Simulation summary

Formula  Symmetry  System  Functional  Result
monoclinic calcium molybdenum oxide (Ca₃Mo₂O₇)  Cc  double counting: fixed, bands: r2scan, kelvin: 600  r²SCAN+DMFT at 600 K with a fixed double counting  magnetic-ion character at the poorer band edge in DMFT, set to 0 if gapless or if a wide band determines the gap 0.00 %
cubic Fe₄Co₃Ni intermetallic  Im3̄m  double counting: fixed, bands: pbesol, kelvin: 600  PBEsol+DMFT at 600 K with a fixed double counting  magnetic-ion character at the poorer band edge in DMFT, set to 0 if gapless or if a wide band determines the gap 0.00 %; DMFT lasting moment m averaged over the Fe sites 2.42 μB